La4CoAu3 [P4/mmm]
functional: r2SCAN meta-GGA
mean Bader atomic volume of lanthanum: 22.9 Å^3
mean Bader atomic volume of cobalt: 24.4 Å^3
mean Bader atomic volume of gold: 30.5 Å^3

Na₂HgGeTe₄ [I-42m]
functional: HSEsol
theoretical minimum vertical gap between the valence and conduction bands: 0.50 eV
ρ_calc: 5.93 g/cm³
ΔE vs. competing phases: 26 meV/atom

V₂CoNiIr₂Al₂ [P-4m2]
functional: r2SCAN meta-GGA
EFG Vzz (Al): -0.24 ×10²¹ V/m²
Al quadrupolar asymmetry parameter ηQ: 0.51
size of the Al NMR quadrupolar coupling CQ: 0.866 MHz
highest Al NQR frequency: 0.249 MHz

MgCo [Fd-3m]
functional: r2SCAN meta-GGA
magnetization M: 0.80 Bohr magnetons per atom

GeNb₂Te₄ [P2₁/c]
functional: r²SCAN+rVV10
E_form: -0.55 eV atom⁻¹

MnPtO₄ [C2/m]
functional: r²SCAN+D3(BJ)
ρ_calc: 7.790 g/cm³
mean nearest-neighbour (NN) spacing: 1.935 Å
length of lattice vector a: 10.06 Å
b lattice parameter: 2.989 Å
lattice constant c: 5.189 Å
lattice parameter β (conventional cell): 120.8 °

EuO [Fm-3m]
functional: PBE0
bulk modulus B: 94 GPa
expt.: bulk modulus 92 GPa

NbFe₄Au [F-43m]
functional: HSE06 hybrid DFT
magnetization M: 1.67 Bohr magnetons per atom

Li₂ZrF₆ [P-31m]
functional: r2SCAN meta-GGA
shear modulus μ: 41 GPa
Young's modulus of elasticity: 103 GPa

Ti/CdSe (10-10) contact
functional: r2SCAN meta-GGA
specific interfacial energy: -0.679 J/m²

WMnB [Pmma]
functional: r2SCAN meta-GGA
worst-axis ρ0λ: 27.5 ×10⁻¹⁶ Ω m²

KInSe [Cmcm]
functional: PET-MAD-S 1.6 (machine-learned potential)
bulk modulus B: 27 GPa

C₆H₄CdN₄S₂ [P2₁/m]
functional: r²SCAN+rVV10
phonon free energy Fph(50 K): 160 meV/atom
phonon free energy Fph(100 K): 158 meV/atom
phonon free energy Fph(200 K): 148 meV/atom
phonon free energy Fph(298 K): 133 meV/atom
phonon free energy Fph(600 K): 62 meV/atom
phonon free energy Fph(1000 K): -74 meV/atom

RbKPdAs [Ama2]
functional: r²SCAN+rVV10
μ_0M_s: 0.053 T
P(EF): -39 %

CaAu₆Sb₂ [C2/m], 121Sb Mössbauer resonance
functional: r2SCAN meta-GGA
Sb Mössbauer shift δ (w.r.t. InSb): -1.36 mm/s
eQV_zz(Sb): -3.74 mm/s
EFG Vzz (Sb): 8.53 ×10²¹ V/m²
Sb quadrupolar asymmetry parameter ηQ: 0.80

Cu₂ZnSnS₄ [I-4]
functional: HSE06 hybrid DFT
theoretical Eg^dir: 1.434 eV

ScRh₂Cu [P4/mmm]
functional: GGA-PBEsol
elastic-constant Debye temperature TD: 383.8 K

K₃ZrIr₂O₉ [P6₃/mmc]
functional: r2SCAN meta-GGA
phonon free energy Fph(50 K): 58 meV/atom
phonon free energy Fph(100 K): 56 meV/atom
phonon free energy Fph(200 K): 44 meV/atom
phonon free energy Fph(298 K): 25 meV/atom
phonon free energy Fph(600 K): -72 meV/atom
phonon free energy Fph(1000 K): -258 meV/atom

Sr₂PtO₄ [Cmce]
functional: HSE06 hybrid DFT
theoretical E_gap: 1.57 eV

Pb₃Ti₂O₇ [I4/mmm]
functional: r²SCAN + SOC
band gap Eg including spin-orbit coupling (r2SCAN): 1.80 eV

Ta2NbMoP4 [P3m1]
functional: r2SCAN meta-GGA
electron-phonon resistivity at 300 K: 29.8 μΩ·cm

Pd4Cu5Ag [P4/mmm]
functional: r2SCAN meta-GGA
EFG Vzz (Ag): -3.22 ×10²¹ V/m²
Ag quadrupolar asymmetry parameter ηQ: 0.00

grossite CaAl₄O₇, hole carriers
functional: r²SCAN + SOC
S at carrier concentration 1e+18 cm⁻³ and T = 900 K: 734 μV K⁻¹
S at carrier concentration 1e+19 cm⁻³ and T = 900 K: 535 μV K⁻¹
S at carrier concentration 1e+20 cm⁻³ and T = 900 K: 336 μV K⁻¹
S at carrier concentration 1e+21 cm⁻³ and T = 900 K: 127 μV K⁻¹

V₅Si₃ (100) (I4/mcm)/Ca₃SnO (100) (Pm-3m) interface
functional: r²SCAN+rVV10
minimum interfacial distance: 2.10 Å
interfacial dipole energy: 2.08 eV

K₃Bi (0001) (P6₃/mmc)/Sr₂Ge (100) (Pnma) junction
functional: r²SCAN+rVV10 with HSE06 band edges
valence band step from Sr₂Ge to K₃Bi: -0.537 eV
conduction band step from Sr₂Ge to K₃Bi: -1.15 eV

In₃S₄ [Fd-3m], neutral vacant sulfur site (VS), sulfur-rich environment
functional: r2SCAN meta-GGA
remark: Another defect let the crystal relax to a form that is 10 meV per atom lower, so the crystal may be unstable, though in a metal so small a gain may come from the sampling of k-points
ΔEf: 0.35 eV

YNi₄In [F-43m]
functional: GGA-PBEsol
lowest Γ-point phonon frequency excluding acoustic modes (imaginary reported as negative): 120.8 cm⁻¹
λep: 0.198
electron mean free path (EMFP) at room temperature: 5.842 nm

Ba₂Au₄Ge₃Sb [P-4m2]
functional: r2SCAN meta-GGA
real part ε1 of the complex permittivity for 633 nm light: -1.7
imaginary part of the dielectric constant at a wavelength of 633 nm: 12

SrPd₂Al₉ [P6/mmm]
functional: r2SCAN meta-GGA
average imaginary part of the interband relative permittivity (800–2500 nm): 34

In₅AlSb₃As₃ [P3m1]
functional: PET-OMat-S (machine-learned potential)
bulk modulus B: 42 GPa

AuGe₂ [Pbca]
functional: optB86b-vdW
E_form: 0.04 eV atom⁻¹

Ga₂Se₂S [Cc]
functional: r²SCAN shifted to the HSE06 gap
n(589 nm) at 3° from the a axis: 2.65
refractive index n along [010] at λ = 589 nm: 2.70
refractive index at 589 nm for light polarized nearly perpendicular to the ab plane: 2.74